DFT results

Calculations on a GaP₁₋ₓSbₓ (x = 0.25)/AlₓGa₁₋ₓAs (x = 0.625) heterostructure, strained to Al₀.₆₂₅Ga₀.₃₇₅As (001) with HSE06 + SOC yield a valence band lineup (first layer measured from the second layer) of 0.441 eV, a calculated band gap E_g of the first layer of 1.449 eV and a calculated band gap E_g of the second layer of 1.969 eV.
Calculations on KTaO3/La0.5Bi0.5ScO3 on PbSn0.5Ti0.5O3(001) with a dielectric-dependent hybrid + SOC yield a valence band lineup (first layer measured from the second layer) of -0.914 eV, a calculated band gap E_g of the first layer of 3.742 eV and a calculated band gap E_g of the second layer of 3.824 eV.
With HSE06 + SOC, we obtain for a MgₓZn₁₋ₓO (x = 0.3125)/zinc oxide heterostructure, strained to GaN (101̄0) (remark: this method failed a lab check: barrier for holes) a valence band lineup (first layer measured from the second layer) of -0.264 eV.
Calculations on an InₓGa₁₋ₓN (x = 0.25)/InₓGa₁₋ₓN (x = 0.125) heterostructure, strained to Mg₀.₂₅Zn₀.₇₅O (0001) with HSE06 + SOC (remark: this method failed a lab check: barrier for holes) yield a valence band lineup (first layer measured from the second layer) of 0.108 eV.
Calculations on a β-Al₀.₂₅In₀.₅Ga₁.₂₅O₃/β-(InₓGa₁₋ₓ)₂O₃ (x = 0.125) heterostructure, strained to β-Al₀.₂₅In₀.₅Ga₁.₂₅O₃ (010) with a dielectric-dependent hybrid + SOC (remark: this method failed a lab check: barrier for holes) yield a valence band lineup (first layer measured from the second layer) of 0.103 eV.
Calculations on a KTaₓNb₁₋ₓO₃ (x = 0.75)/strontium zirconate heterostructure, strained to PrScO₃ (001) with a dielectric-dependent hybrid + SOC yield a valence band lineup (first layer measured from the second layer) of 0.457 eV, a calculated band gap E_g of the first layer of 3.356 eV and a calculated band gap E_g of the second layer of 5.876 eV.
Calculations on a zinc telluride/In₀.₃₇₅Al₀.₆₂₅P₀.₂₅Sb₀.₇₅ heterostructure, strained to GaSb (110) with HSE06 + SOC yield a valence band lineup (first layer measured from the second layer) of -0.414 eV, a calculated band gap E_g of the first layer of 1.953 eV and a calculated band gap E_g of the second layer of 1.328 eV.
With HSE06 + SOC, we obtain for Ge/Zn0.25Mg0.75S on GaAs(110) a valence band lineup (first layer measured from the second layer) of 2.97 eV, a calculated band gap E_g of the first layer of 0.711 eV and a calculated band gap E_g of the second layer of 3.98 eV.